formula  symmetry  theory  unit cell volume (hexagonal axes) [Å³]  number of formula units Z
MgO  R-3m, rhombohedral  DFT (PBEsol)  451.4  24